Computed values

Within r²SCAN+U shifted to the HSE06 gap, Na2Ni(SeO3)2 (space group P-3, no. 147) is found to have a refractive index at 589 nm (across c) of 1.89 and a refractive index at 589 nm (along c) of 1.72.

KNaPt(CN)4·3H2O (space group Cc, no. 9) was studied in r²SCAN+rVV10 shifted to the HSE06 gap, where its refractive index at 589 nm (along c) equals 1.54, its refractive index at 589 nm (perpendicular to the bc plane) equals 1.80 and its refractive index at 589 nm (along b) equals 1.80.